## C6H4Br2S (P21/c, monoclinic)
rVV10 results
unit-cell volume: 729.2 Å³
number of atoms in the cell: 52